{"compound": "Ag2MgSiTe4", "space_group": "I-42m", "method": "r2SCAN+rVV10", "density [g/cm³]": 5.24, "energy above competing phases [meV/atom]": 29, "cohesive energy [eV/atom]": 3.15}
{"compound": "RaCd2As2 (radium cadmium arsenide)", "space_group": "P-3m1", "method": "r2SCAN+rVV10", "density [g/cm³]": 7.04, "energy above competing phases [meV/atom]": -85, "cohesive energy [eV/atom]": 2.83}
{"compound": "a-Si–La–Al–O–N (21.1 at.% Si, 13.6 at.% La, 3 at.% Al, 53 at.% O and 9.4 at.% N)", "method": "r2SCAN+rVV10", "remark": "a learned potential made the glass", "density [g/cm³]": 4.29}
{"compound": "CeTiGe (cerium titanium germanide)", "space_group": "P4/nmm", "method": "r2SCAN", "density [g/cm³]": 6.35, "energy above competing phases [meV/atom]": 20, "cohesive energy [eV/atom]": 4.88, "states at Fermi level [per eV per atom]": 1.13}
{"compound": "Ba8SbAs3", "space_group": "Amm2", "method": "r2SCAN", "density [g/cm³]": 5.051, "mean distance to the nearest neighbour [Å]": 3.396, "lattice constant a [Å]": 7.223, "lattice constant b [Å]": 7.217, "lattice constant c [Å]": 18.23, "mean distance from As to its 9 nearest neighbours [Å]": 3.578}